DFT results

Calculations on ZrBe2Te4 (R-3m) with r2SCAN+rVV10 yield a conventional cell volume (hexagonal axes) of 548.9 Å³ and a number of formula units Z of 3.
Calculations on InGaPAs (R3m) with MACE-MPA-0 (machine-learned potential) yield a volume of the conventional unit cell (hexagonal axes) of 303.7 Å³ and a number of formula units Z of 3.
Calculations on CoTe2 (C2/m) with DFT (r2SCAN) yield a unit cell volume (Z = 6) of 394.8 Å³.
With DFT-PBEsol, we obtain for CoNi4Pt5 (P4/mmm) a volume of the conventional unit cell (10 atoms) of 128.4 Å³.